Calculated properties

Q: What does r2SCAN give for Co$_4$Ge$_2$Si$_2$V$_3$ in Immm, No. 71?
A: The unit cell volume is 270.7 Å³ and the number of formula units Z is 2.

Task: estimate the r2SCAN result for H$_6$LiMnTa in F$\bar{4}$3m, No. 216.
Answer: unit cell volume 233.6 Å³, number of formula units Z 4 and volume per atom 6.490 Å³

Task: estimate the HSE03 result for Au4In in Imma.
Answer: unit-cell volume 371.6 Å³ and number of atoms in the cell 20

Q: What does PBE+U give for Cu$_3$Eu$_2$Si$_5$ in Ibam, No. 72?
A: The unit-cell volume is 690.4 Å³ and the number of atoms in the cell is 40.

Q: What does r2SCAN give for Al$_2$MoO$_6$ in P2$_1$/c, No. 14?
A: The volume of the conventional unit cell is 731.5 Å³ and the number of formula units Z is 8.

Task: estimate the r2SCAN result for Tl4PbU3O12 in Im-3m.
Answer: unit-cell volume 676.8 Å³ and number of atoms in the cell 40

Q: What does r²SCAN+SOC give for Al$_2$LaSiZn in Fmm2, No. 42?
A: The unit cell volume (Z = 4) is 387.4 Å³ and the volume per atom is 19.37 Å³.

Q: What does r2SCAN give for Ni$_2$Sc$_6$Zn in Immm, No. 71?
A: The unit cell volume is 703.1 Å³ and the number of formula units Z is 4.

Q: What does r2SCAN give for AlIn$_2$N$_4$Sc in Cm, No. 8?
A: The unit cell volume is 221.9 Å³ and the number of formula units Z is 2.

Task: estimate the r2SCAN result for C$_2$PtS$_2$Sr$_5$ in P3m1, No. 156.
Answer: unit cell volume 868.8 Å³ and number of formula units Z 3

Task: estimate the PBE result for Ge$_2$Si$_4$TaTi$_2$ in P2, No. 3.
Answer: unit-cell volume 134.5 Å³ and number of formula units Z 1

Task: estimate the PET-MAD-S 1.6 (machine-learned potential) result for Be$_2$S$_5$Zn$_3$ in R3m, No. 160.
Answer: volume of the conventional unit cell (hexagonal axes) 525.6 Å³ and number of atoms in the cell 30

Task: estimate the r2SCAN result for Cr$_2$MnS$_3$Se in Cm, No. 8.
Answer: volume of the unit cell 261.0 Å³ and number of formula units Z 2

Q: What does r2SCAN give for Co$_7$Pd$_2$ in P$\bar{3}$1m, No. 162?
A: The volume of the conventional unit cell is 106.9 Å³ and the number of atoms in the cell is 9.

Task: estimate the PBE result for TiAl in R-3m.
Answer: unit-cell volume (hexagonal axes) 100.8 Å³ and number of formula units Z 3

Task: estimate the r²SCAN+rVV10 result for Ge$_2$PbSi$_5$ in Pmm2, No. 25.
Answer: cell volume 182.5 Å³, number of formula units Z 1 and volume per atom 22.81 Å³

Task: estimate the r²SCAN+rVV10 result for BaAgBiS3 in P21/m.
Answer: conventional cell volume 310.3 Å³ and number of formula units Z 2

Task: estimate the r2SCAN result for Co$_2$Hf$_3$Sc$_2$ in C2/m, No. 12.
Answer: unit cell volume (Z = 2) 269.8 Å³

Q: What does HSE06 give for chalcopyrite CdP$_2$Sn in I$\bar{4}$2d, No. 122?
A: The volume of the unit cell (Z = 4) is 407.8 Å³.

Task: estimate the PET-OMat-S (machine-learned potential) result for HfN$_2$V in Pmmn, No. 59.
Answer: conventional cell volume (8 atoms) 81.24 Å³

Task: estimate the optB88-vdW result for GaRe$_5$ in Cmmm, No. 65.
Answer: conventional cell volume 179.4 Å³, number of formula units Z 2 and volume per atom 14.95 Å³

Q: What does r2SCAN give for MoSbSn in Fddd, No. 70?
A: The unit cell volume is 1016 Å³, the number of atoms in the cell is 48 and the volume per atom is 21.16 Å³.

Task: estimate the optB88-vdW result for PtSTe in R3m.
Answer: volume of the unit cell (hexagonal axes, Z = 3) 203.5 Å³ and volume per atom 22.61 Å³

Task: estimate the r2SCAN result for B$_2$BaSe$_6$Si in P1, No. 1.
Answer: unit cell volume (Z = 1) 228.4 Å³